First-principles data

Task: estimate the DFT (r2SCAN) result for the (100) surface of beta-ZnP2 in P21/c (ending in Zn over P).
Answer: surface energy 0.60 J/m2

Task: estimate the HSE06 + spin-orbit coupling result for n-type conduction in RbGeBr3 in Pna21, orthorhombic.
Answer: Seebeck coefficient at 600 K (doping 1e+18 per cm³) -589 μV/K, Seebeck coefficient at 600 K (doping 1e+19 per cm³) -395 μV/K, Seebeck coefficient at 600 K (doping 1e+20 per cm³) -226 μV/K and Seebeck coefficient at 600 K (doping 1e+21 per cm³) -105 μV/K

Task: estimate the DFT (r2SCAN) result for Ca5(O2)(PO4)3 in P63/m.
Answer: states at the Fermi level 0.052 per eV per atom

Task: estimate the DFT (r2SCAN) result for MgCu2Au in Pmmn, orthorhombic.
Answer: unscreened plasma energy of free electrons 7.59 eV, least unscreened plasma energy over polarisations 7.15 eV, plasmonic quality −ε1/ε2 at 633 nm 1.6, sunlight absorbed by an opaque piece 20 %, daylight through a 10 nm film 38 % and width of hyperbolic range 0.00 eV